crystal; space group; functional; result
La-Rh-Al compound LaRhAl6; P4/mmm; r²SCAN; "3p-projected electron count per Al site in the occupied bands 2.1; occupied Al 3p band center relative to the Fermi level -3.18 eV"
praseodymium iron antimonide PrFeSb3; Pbcm; r²SCAN; "5d-projected electron count per Pr site in the occupied bands 2.3; occupied Pr 5d band center relative to the Fermi level -2.62 eV; 3d-projected electron count per Fe site in the occupied bands 6.8; occupied Fe 3d band center relative to the Fermi level -2.66 eV; 5s-projected electron count per Sb site in the occupied bands 1.7; occupied Sb 5s band center relative to the Fermi level -9.45 eV"
Zr3Ni2Si3; Cmcm; r²SCAN; "4d-projected electron count per Zr site in the occupied bands 3.2; occupied Zr 4d band center relative to the Fermi level -2.20 eV; 3d-projected electron count per Ni site in the occupied bands 8.9; occupied Ni 3d band center relative to the Fermi level -2.40 eV; 3p-projected electron count per Si site in the occupied bands 3.1; occupied Si 3p band center relative to the Fermi level -3.43 eV"
rubidium calcium protactinium selenide Rb3Ca2PaSe6; C2/m; r²SCAN+rVV10; "4p-projected electron count per Rb site in the occupied bands 6.0; occupied Rb 4p band center relative to the valence band maximum -10.09 eV; 6d-projected electron count per Pa site in the occupied bands 2.8; 5f-projected electron count per Pa site in the occupied bands 1.7; occupied Pa 5f band center relative to the valence band maximum -0.55 eV; 4p-projected electron count per Se site in the occupied bands 5.0"
TiCu4ZnAl2; P4/mmm; r²SCAN; "3p-projected electron count per Al site in the occupied bands 3.0; occupied Al 3p band center relative to the Fermi level -3.61 eV"
Sr2ScSbO6; C2/m; r²SCAN; "3d-projected electron count per Sc site in the occupied bands 1.3; occupied Sc 3d band center relative to the valence band maximum -2.53 eV; 5s-projected electron count per Sb site in the occupied bands 0.6; occupied Sb 5s band center relative to the valence band maximum -7.43 eV; 5p-projected electron count per Sb site in the occupied bands 1.1; occupied Sb 5p band center relative to the valence band maximum -4.26 eV"
tin phosphide SnP2; Cmmm; r²SCAN; "5s-projected electron count per Sn site in the occupied bands 1.6; occupied Sn 5s band center relative to the Fermi level -6.86 eV; 5p-projected electron count per Sn site in the occupied bands 2.2; occupied Sn 5p band center relative to the Fermi level -3.63 eV; 3p-projected electron count per P site in the occupied bands 3.4; occupied P 3p band center relative to the Fermi level -4.58 eV"
Mg4In3Ga3; I-43d; r²SCAN; "5s-projected electron count per In site in the occupied bands 1.3; occupied In 5s band center relative to the Fermi level -5.60 eV; 5p-projected electron count per In site in the occupied bands 2.4; occupied In 5p band center relative to the Fermi level -3.40 eV; 4s-projected electron count per Ga site in the occupied bands 1.4; occupied Ga 4s band center relative to the Fermi level -6.38 eV"
magnesium indium antimonide Mg6In5Sb; P2/m; r²SCAN; "5s-projected electron count per In site in the occupied bands 1.5; occupied In 5s band center relative to the Fermi level -5.43 eV; 5p-projected electron count per In site in the occupied bands 2.8; occupied In 5p band center relative to the Fermi level -3.07 eV; 5s-projected electron count per Sb site in the occupied bands 1.8; occupied Sb 5s band center relative to the Fermi level -9.45 eV"
Cu-Au-Al compound CuAu3Al; C2/m; r²SCAN; "3d-projected electron count per Cu site in the occupied bands 9.8; occupied Cu 3d band center relative to the Fermi level -2.77 eV; 5d-projected electron count per Au site in the occupied bands 9.7; occupied Au 5d band center relative to the Fermi level -5.04 eV; 3p-projected electron count per Al site in the occupied bands 2.5; occupied Al 3p band center relative to the Fermi level -4.36 eV"
Ca-Zn compound CaZn3; R-3m; r²SCAN; "3d-projected electron count per Zn site in the occupied bands 10; occupied Zn 3d band center relative to the Fermi level -7.49 eV"
Ca2AsP; P-6m2; r²SCAN+rVV10; "4s-projected electron count per As site in the occupied bands 1.8; occupied As 4s band center relative to the valence band maximum -10.39 eV; 4p-projected electron count per As site in the occupied bands 4.5; occupied As 4p band center relative to the valence band maximum -2.23 eV; 3p-projected electron count per P site in the occupied bands 4.5; occupied P 3p band center relative to the valence band maximum -2.51 eV"